Calculated properties

[EAM (force field)] Co2PdPtNi8 in C2/m: unit cell volume = 275.0 Å³, number of atoms in the cell = 24
[r2SCAN+rVV10] Ba2TiSe2S2 in I4/mmm: unit cell volume = 371.6 Å³, number of formula units Z = 2, volume per atom = 26.54 Å³